With r2SCAN, we obtain for RuSn in Pm-3m an elongation of the equilibrium shape of 1, a flatness of the equilibrium shape of 1, a share of the equilibrium shape on its main form of face of 98 %, a mean surface energy of the equilibrium shape of 1.046 J/m², a formation energy of a 5 nm particle of 0.079 eV per atom and a sphericity of the equilibrium shape of 0.91.
With r2SCAN, we obtain for GdNi5 in P6/mmm an elongation of the equilibrium shape of 1.09, a flatness of the equilibrium shape of 1, a share of the equilibrium shape on its main form of face of 32 %, a mean surface energy of the equilibrium shape of 2.08 J/m², a formation energy of a 5 nm particle of -0.061 eV per atom and a sphericity of the equilibrium shape of 0.98.
With r2SCAN, we obtain for CrB-type YSi in Cmcm an elongation of the equilibrium shape of 1.13, a flatness of the equilibrium shape of 1.05, a share of the equilibrium shape on its main form of face of 63 %, a mean surface energy of the equilibrium shape of 1.16 J/m², a formation energy of a 5 nm particle of -0.687 eV per atom and a sphericity of the equilibrium shape of 0.89.
With r2SCAN, we obtain for B8Hf5Sn2 in P-6m2 an elongation of the equilibrium shape of 1, a share of the equilibrium shape on its main form of face of 75 % and a mean surface energy of the equilibrium shape of 0.97 J/m².
Calculations on Li13Sn5 in P-3m1 with r2SCAN+rVV10 yield an elongation of the equilibrium shape of 1, a flatness of the equilibrium shape of 1.075, a share of the equilibrium shape on its main form of face of 39 %, a mean surface energy of the equilibrium shape of 0.70 J/m², a formation energy of a 5 nm particle of -0.342 eV per atom and a sphericity of the equilibrium shape of 0.92.
Calculations on AlFe2Pt3 in Cmmm with r2SCAN yield an elongation of the equilibrium shape of 1.02, a flatness of the equilibrium shape of 1.01, a mean surface energy of the equilibrium shape of 1.71 J/m², a formation energy of a 5 nm particle of -0.383 eV per atom and a sphericity of the equilibrium shape of 0.90.
Calculations on β-BW with r2SCAN yield an elongation of the equilibrium shape of 1.05, a flatness of the equilibrium shape of 1.06, a share of the equilibrium shape on its main form of face of 65.4 %, a mean surface energy of the equilibrium shape of 2.43 J/m², a formation energy of a 5 nm particle of -0.155 eV per atom and a sphericity of the equilibrium shape of 0.90.
With r2SCAN, we obtain for B8Hf5PbSn in P-6m2 an elongation of the equilibrium shape of 1, a flatness of the equilibrium shape of 7.77, a share of the equilibrium shape on its main form of face of 78 % and a mean surface energy of the equilibrium shape of 0.77 J/m².
Calculations on Ba4O6Zr in R-3c with r2SCAN yield an elongation of the equilibrium shape of 1.356, a flatness of the equilibrium shape of 1, a share of the equilibrium shape on its main form of face of 41 %, a mean surface energy of the equilibrium shape of 0.73 J/m², a formation energy of a 5 nm particle of -2.995 eV per atom and a sphericity of the equilibrium shape of 0.94.
Calculations on InTa3 in P4/mmm with r2SCAN+rVV10 yield an elongation of the equilibrium shape of 1, a flatness of the equilibrium shape of 1.14, a share of the equilibrium shape on its main form of face of 23 %, a mean surface energy of the equilibrium shape of 2.45 J/m², a formation energy of a 5 nm particle of 0.345 eV per atom and a sphericity of the equilibrium shape of 0.95.